{"compound": "Pd₅Ti₃", "space_group": "P4/mmm, tetragonal", "method": "DFT-LDA", "remark": "doubtful: it includes the strain energy of another functional's geometry", "formation enthalpy [eV/atom]": -0.6}
{"compound": "NiCoFeCr", "space_group": "Pm, monoclinic", "method": "r²SCAN", "formation enthalpy [eV/atom]": 0.1}
{"compound": "CuNiSr₂", "space_group": "P6₃/mmc, hexagonal", "method": "r2SCAN+rVV10", "formation enthalpy [eV/atom]": 0.0}
{"compound": "Ca₄SrBa₃Si₄", "space_group": "Pm, monoclinic", "method": "r²SCAN", "formation enthalpy [eV/atom]": -0.5}
{"compound": "Ga4SeS3", "space_group": "C2/m", "system": "C2/m order with 50% unlike pairs", "method": "MACE-MPA-0+D3(BJ) (machine-learned potential)", "formation enthalpy [eV/atom]": -0.7}
{"compound": "Zr₂TeI₂", "space_group": "P6₃/mmc, hexagonal", "method": "optB86b-vdW", "formation enthalpy [eV/atom]": -0.9}
{"compound": "ZrHfP₂", "space_group": "P-6m2, hexagonal", "method": "r²SCAN", "formation enthalpy [eV/atom]": -1.5}
{"compound": "SnZn₂Mg₅", "space_group": "I4/mcm, tetragonal", "method": "r²SCAN", "formation enthalpy [eV/atom]": -0.1}